Task: estimate the PBEsol+DMFT result for Na$_{2}$MoBr$_{6}$ (R$\bar{3}$).
Answer: electronic heat capacity coefficient γ 114.84 mJ/(mol K²)

Q: What does r2SCAN give for ScZrCoIr (F$\bar{4}$3m)?
A: The energy above hull is 0.0 meV/atom, the cohesive energy is 6.14 eV/atom, the states at Fermi level is 0.33 per eV per atom, the unenhanced Sommerfeld coefficient is 3.08 mJ/(mol K²), the density is 9.57 g/cm³ and the formation energy with spin-orbit coupling is -0.744 eV/atom.

Q: What does r2SCAN+rVV10 give for amorphous As22Ge15Te63 (remark: a learned potential made the glass)?
A: The vibrational entropy at 300 K is 5.63 k_B per atom and the zero-point energy is 20.8 meV/atom.

Q: What does PBEsol+DMFT give for Ti$_{2}$VSSe$_{5}$ (P3m1) (shear strain of +4.5% between the [11$\bar{2}$0] and [1$\bar{1}$00] directions)?
A: The electronic heat capacity coefficient γ is 27.216 mJ/(mol K²).

Task: estimate the r2SCAN result for Ca$_{2}$Al$_{3}$Sn (R$\bar{3}$m).
Answer: energy above hull 32 meV/atom, cohesive energy 3.43 eV/atom, states at Fermi level 0.39 per eV per atom, unenhanced Sommerfeld coefficient 5.58 mJ/(mol K²), density 3.43 g/cm³ and formation energy with spin-orbit coupling -0.400 eV/atom

Task: estimate the r2SCAN result for Zr$_{2}$Co$_{3}$Sn (P6$_{3}$/mmc).
Answer: energy above hull 117 meV/atom, cohesive energy 5.06 eV/atom, states at Fermi level 0.51 per eV per atom, unenhanced Sommerfeld coefficient 7.20 mJ/(mol K²), density 8.24 g/cm³ and formation energy with spin-orbit coupling -0.254 eV/atom

Task: estimate the r2SCAN result for Pb$_{3}$RuO$_{7}$ (Cmmm).
Answer: energy above hull 21 meV/atom, cohesive energy 4.25 eV/atom, states at Fermi level 0.17 per eV per atom, unenhanced Sommerfeld coefficient 4.5 mJ/(mol K²), density 9.05 g/cm³ and formation energy with spin-orbit coupling -1.024 eV/atom

Q: What does PBEsol+DMFT give for HfCoIn5 (P4/mmm)?
A: The electronic heat capacity coefficient γ is 9.541 mJ/(mol K²).

Task: estimate the r2SCAN result for SrPt$_{3}$Ge (P4/nmm).
Answer: energy above hull 42 meV/atom, cohesive energy 5.33 eV/atom, states at Fermi level 0.27 per eV per atom, unenhanced Sommerfeld coefficient 3.20 mJ/(mol K²), density 12.82 g/cm³ and formation energy with spin-orbit coupling -0.741 eV/atom

Q: What does PBEsol+DMFT give for Ta3Nb2CrC6 (P3m1)?
A: The electronic heat capacity coefficient γ is 43.88 mJ/(mol K²).

Task: estimate the r2SCAN result for CuAu-ordered copper indium sulfide (CuInS2) (P$\bar{4}$m2).
Answer: isochoric heat capacity (50 K) 31.2 J/(mol K), isochoric heat capacity (100 K) 57.2 J/(mol K), isochoric heat capacity (200 K) 83.2 J/(mol K), isochoric heat capacity (298 K) 91.6 J/(mol K), isochoric heat capacity (600 K) 97.6 J/(mol K) and isochoric heat capacity (1000 K) 98.8 J/(mol K)

Q: What does PBEsol+DMFT give for Co$_{7}$Ag (P$\bar{6}$m2) (under uniaxial strain of +2.4% in the [11$\bar{2}$0] direction, other dimensions fixed)?
A: The electronic heat capacity coefficient γ is 191.52 mJ/(mol K²).

Q: What does PBEsol+DMFT give for the (001) surface of NiSb2 (Pa-3) (6.2 Å film)?
A: The electronic heat capacity coefficient γ is 2.673 mJ/(mol K²).

Task: estimate the r2SCAN result for CuSc$_{5}$Se$_{8}$ (F$\bar{4}$3m).
Answer: isochoric heat capacity (50 K) 111 J/(mol K), isochoric heat capacity (100 K) 228 J/(mol K), isochoric heat capacity (200 K) 308 J/(mol K), isochoric heat capacity (298 K) 329 J/(mol K), isochoric heat capacity (600 K) 344 J/(mol K) and isochoric heat capacity (1000 K) 347 J/(mol K)

Task: estimate the r2SCAN+rVV10 result for Sn$_{6}$Se$_{5}$S (C2/m).
Answer: energy above hull 54 meV/atom, cohesive energy 3.55 eV/atom, states at Fermi level 0.002 per eV per atom, unenhanced Sommerfeld coefficient 0.06 mJ/(mol K²), density 5.98 g/cm³ and formation energy with spin-orbit coupling -0.422 eV/atom

Task: estimate the r2SCAN result for Ta$_{4}$GaC$_{2}$ (Cmcm).
Answer: energy above hull 63 meV/atom, cohesive energy 7.69 eV/atom, states at Fermi level 0.37 per eV per atom, unenhanced Sommerfeld coefficient 6.09 mJ/(mol K²), density 14.16 g/cm³ and formation energy with spin-orbit coupling -0.571 eV/atom